{"compound": "MgPb3Sn2Te6", "space_group": "P-1, triclinic", "system": "Bi(Te) center (next to 3 Pb and 3 Sn), substitution level 1/18", "method": "DFT-HSE06", "ΔE_sub [eV]": 1.40}
{"compound": "K2NbSnO6", "space_group": "Fm-3m, cubic", "method": "HLE17", "average DOS within approximately ±0.4 eV of the Fermi level [states/eV per atom]": 0.550}
{"compound": "Y2NiZn7", "space_group": "P-4m2", "system": "neutral Ni-on-Zn antisite (site 1 of 5), 30-atom cell, from the pure elements", "method": "TM", "remark": "doubtful: it includes the strain energy of another functional's geometry", "formation energy E_f [eV]": 0.14}
{"compound": "Cu8Ga7NbO16", "space_group": "P1, triclinic", "method": "DFT-HSE06", "calculated lowest direct bandgap [eV]": 2.00}